Within r²SCAN+U, ZnMn₃O₁₃P₃ (P2₁/m, No. 11) is found to have a unit cell volume of 480.8 Å³, a number of atoms in the cell of 40 and a volume per atom of 12.02 Å³.
Ti₅HfN₄ (C2/m, No. 12) was studied in DFT (r2SCAN), where its conventional cell volume equals 235.8 Å³ and its number of formula units Z equals 2.
Within PBEsol+D3(BJ), AlInN₂ (P3m1, No. 156) is found to have a unit cell volume of 51.20 Å³ and a number of formula units Z of 1.
Within SevenNet-l3i5 (machine-learned potential), AlAg₂BO₄ (I4̄, No. 82) is found to have a cell volume of 180.1 Å³ and a number of formula units Z of 2.
4H-copper was studied in TM, where its unit cell volume equals 45.39 Å³ and its number of atoms in the cell equals 4.
Within rev-vdW-DF2, Ge₂As₂Te₅ (P3m1, No. 156) is found to have a unit cell volume (Z = 1) of 250.8 Å³.
Ir₁₃Co₅Mn₂ (P3m1, No. 156) was studied in DFT (r2SCAN), where its unit cell volume (Z = 1) equals 268.8 Å³.
Within rev-vdW-DF2, Lu2S3 (R-3m) is found to have a unit-cell volume (hexagonal axes) of 372.6 Å³ and a number of atoms in the cell of 15.
NbWS₂Se₂ (P3m1, No. 156) was studied in optB88-vdW, where its volume of the conventional unit cell equals 122.9 Å³ and its number of formula units Z equals 1.
Within DFT (r2SCAN), AlLuF₆ (Imma, No. 74) is found to have a conventional cell volume (32 atoms) of 590.4 Å³.
Mo₅Nb₂Ta (I4/mmm, No. 139) was studied in DFT-LDA, where its unit-cell volume equals 250.9 Å³ and its number of formula units Z equals 2.
RhIn8Bi2 (Cm) was studied in DFT (r2SCAN), where its volume of the unit cell (Z = 2) equals 578.6 Å³.
Within r²SCAN+rVV10, TlSbBr4 (C2/c) is found to have a volume of the conventional unit cell (24 atoms) of 807.6 Å³.
Within DFT (r2SCAN), ZnNi₂ScY (Imm2, No. 44) is found to have a unit-cell volume of 169.8 Å³, a number of formula units Z of 2 and a volume per atom of 16.98 Å³.
Within PBEsol+D3(BJ), beta1-Cu3Al (Fm-3m) is found to have a conventional cell volume (Z = 4) of 184.5 Å³ and a volume per atom of 11.53 Å³.
Mn₂Hg₂₉Li₄Se₃₂ (Cmm2, No. 35) was studied in r²SCAN+rVV10, where its unit cell volume (Z = 2) equals 3725 Å³.